Calculated properties

defect chalcopyrite zinc aluminum telluride
functional: r2SCAN + SOC
undoped Seebeck coefficient at 900 K: -321 μV K⁻¹

Ru/CdZnTe2(110) interface
functional: DFT (r2SCAN)
specific interface energy γ_i: 1.65 J m-2